Calculated properties

r2SCAN+U+rVV10 predicts that LiMnI3 (R-3) has a volume of the unit cell (hexagonal axes) of 931.2 Å³ and a number of atoms in the cell of 30.

DFT-HSE06 gives Ga2AlAs3 (C2) a volume of the unit cell (Z = 4) of 550.7 Å³.